compound	symmetry	system	method	remark	result
HfZr3Au2	P4mm	(110) surface, 4.6 Å film	SevenNet-l3i5 (machine-learned potential)	-	specific surface energy 1.17 J/m2
P-43m Cu3NbS4(110) on R-3m GeSb2Te4(0001)	-	-	r²SCAN+rVV10 with HSE06 band edges	-	ΔEv (Cu₃NbS₄ relative to GeSb₂Te₄) -0.577 eV; ΔEc (Cu₃NbS₄ relative to GeSb₂Te₄) 1.77 eV
BaPaTaO₆	P3̄1c	-	r²SCAN	-	E_above_hull 56 meV/atom; cohesive energy Ec 7.19 eV per atom; crystallographic density Dx 6.94 g/cm3; ΔHf (incl. SOC) -3.493 eV per atom
SrNiRu₂O₈	C2/m	-	r²SCAN+U	-	mh* (∥ b) 2.3 m_0; a-axis hole effective mass 11 m_0
NaNb3Te4O16	P21/m	-	r²SCAN	-	energy spacing of the two uppermost valence bands 0.11 eV
Sc₂Ni₄Zn₃	Cmce	-	r²SCAN	-	plasma energy ħω_p 2.91 eV; rms electron group velocity at EF 2.95 ×10⁵ m/s; bulk resistivity × electron mean free path 18.7 ×10⁻¹⁶ Ω m²; smallest intraband plasma frequency 2.12 eV; ωp,max 3.43 eV; ρλ product along the best axis 14.2 ×10⁻¹⁶ Ω m²
Sr2MgZnP2F2	P-4m2	1 + 1 superlattice	PET-MAD-S 1.6+D3(BJ) (machine-learned potential)	-	incompressibility 64 GPa
WMo	Fd3̄m	dilute Al dopant	r²SCAN	it replaces W; with a chemical potential of 0.0 eV for the replaced atom	heat of solution with respect to the pure elemental solute -0.28 eV
KFe(HPO₃)₂	P6₃mc	-	r²SCAN+U and HSE06	-	C11 179 GPa; C12 61.4 GPa; C13 22.9 GPa; C33 47.0 GPa; C44 14.7 GPa
Pd₅PtGa₂	Pbam	-	r²SCAN	-	ε′(633 nm) -0.07; imaginary part of the dielectric function at 633 nm 35
ZnC₄N₂H₄I₂	P2₁/m	-	r²SCAN+SOC	-	electrical conductivity per relaxation time σ/τ of the undoped material in its most conductive direction at 900 K 0.00016 ×10¹⁸ per Ω m s; relaxation-time-normalized conductivity at 900 K (undoped, second-highest principal value) 0.00015 ×10¹⁸ per Ω m s; lowest principal conductivity over scattering time at 900 K without doping 6.1e-05 ×10¹⁸ per Ω m s
GdLu₇O₁₂	I2₁2₁2₁	-	r²SCAN	without LO-TO splitting	ω_max(Γ) 611 cm-1
La₄Te₂Se₂HF₃	Cm	-	r²SCAN	-	E_f -2.80 eV per atom
R-3c LaAlO3(01-12) on R-3m Bi2GeTe4(0001)	-	-	r²SCAN+rVV10	-	shortest film–substrate distance 2.05 Å
K₂PdO₃	P6₃/mcm	-	r²SCAN shifted to the HSE06 gap	-	n⊥c (λ = 589 nm) 2.11; nc(589 nm) 2.54
C₃₀H₂₈S₂	P1̄	-	r²SCAN+rVV10	-	E_above_hull 185 meV/atom; cohesive energy Ec 5.01 eV per atom; crystallographic density Dx 1.32 g/cm3
P₂Te₂O₉	Cc	-	r²SCAN	-	wavenumber shift per unit pressure of the highest-lying mode 3.2 cm-1/GPa; mode Grüneisen parameter of the highest-frequency phonon 0.16; minimum phonon Gruneisen parameter with a low-frequency cutoff of 50 cm-1 0.1; bulk modulus of elasticity 57 GPa
Pd₅TlTe	P4/mmm	-	r²SCAN	-	maximum ρλ over the transport axes 20.2 ×10⁻¹⁶ Ω m²
Y2CTe	R3m	-	r²SCAN	-	Te 5p-band center vs. EF (occupied states) -2.85 eV
La₅InS₈	I4̄	-	r²SCAN	-	ratio of bulk to shear moduli (K/G) 2.26; vl 4.52 km/s; shear sound velocity 2.38 km/s; average sound velocity 2.66 km/s; Debye characteristic temperature 273 K; minimum phonon thermal conductivity 0.61 W m⁻¹ K⁻¹
NiSbTe₃	C2/m	-	r²SCAN+rVV10	-	Vzz(Ni) 0.73 ×10²¹ V/m²; EFG asymmetry parameter η at the Ni site 0.66; size of the Ni NMR quadrupolar coupling CQ 2.87 MHz; max. NQR freq. (Ni) 1.53 MHz; Vzz(Sb) -11.5 ×10²¹ V/m²; EFG asymmetry parameter η at the Sb site 0.57
tetradymite-type Hf₂PTe₂	R3̄m	-	r²SCAN	-	ρa(300 K) 30 μΩ·cm; electrical resistivity along the c axis at 300 K 260 μΩ·cm
PdIrF₆	P3̄1c	-	HSE06	-	calculated band gap Eg 2.00 eV
Cu₂ZnSiS₄ (copper zinc silicon sulfide)	Pc	at 600 K	r²SCAN	-	cutoff frequency for 50% of the phonon heat transport in 100 nm grains 47 cm-1; cutoff frequency for 90% of the phonon heat transport in 100 nm grains 74 cm-1